First-principles data

Ti5FeN6 (#12) / DFT (PBEsol) (remark: not the ground state) / formation energy: -1.58 eV/atom
Ta4ZnGa (#124) / DFT (r2SCAN) / states at the Fermi level: 0.57 per eV per atom
BaZn2SbAs (#129) / DFT (r2SCAN) / volume: 24.4 Å³/atom
Tl2AcPu3O12 (#12) / r2SCAN+U / energy above hull: 158 meV/atom / density: 8.35 g/cm³
P-3m1 SiTe2(01-11) on Aem2 Ta3S2(010) / r2SCAN+rVV10 / work of separation: 0.303 J/m² / shortest distance across: 3.53 Å / contact potential: -0.222 eV
SiC (silicon carbide) (#136) / r2SCAN shifted to the HSE06 gap / refractive index at long wavelengths: 2.47 / electronic permittivity: 6.10 / refractive index at 589 nm: 2.54 / birefringence at long wavelengths: 0.053 / birefringence at 589 nm: 0.062 / Abbe number: 30 [measured: SiC (hexagonal (moissanite), P63mc): refractive index = 2.65 (single crystal); SiC (phase not stated): size of the birefringence = 0.043 (single crystal, at 589 nm); SiC (α): electronic permittivity = 6.7 (from n squared)]
hexagonal tantalum disilicide (10-10)/tetragonal boron arsenate (100) stack / r2SCAN+rVV10 (remark: this method failed a lab check: work of separation) / work of separation: 2.36 J/m²
Li2PuBr6 (P-31m) / r2SCAN+rVV10 / energy above hull: 0.0 meV/atom / cohesive energy: 3.42 eV/atom / density: 4.85 g/cm³ / formation energy with spin-orbit coupling: -1.671 eV/atom
AcMg2TaN4 (Pmn21) / DFT (r2SCAN) / nearest neighbours (Ta–N): 1.94 Å / nearest neighbours (Mg–N): 2.08 Å / nearest neighbours (Ac–N): 2.48 Å
Pd2CuAl (#123) / DFT (r2SCAN) / unscreened plasma energy of free electrons: 4.94 eV / least unscreened plasma energy over polarisations: 4.30 eV / lowest plasmon: 15.98 eV / plasmonic quality −ε1/ε2 at 633 nm: 0.45 / sunlight absorbed by an opaque piece: 35 % / daylight through a 10 nm film: 26 %
M-fergusonite samarium niobate / DFT (r2SCAN) / elastic constant (C44): 59.2 GPa / elastic constant (C55): 70.2 GPa / elastic constant (C66): 48.4 GPa / elastic constant (C15): 36.1 GPa / elastic constant (C25): 2.6 GPa / elastic constant (C35): -24.3 GPa
Sr3ZnNb2O9 (P-3m1), (01-11) surface, ending in Sr3O3 over ZnNb2O6, from the bulk band edges / hybrid DFT (HSE06) / surface ionization energy: 5.26 eV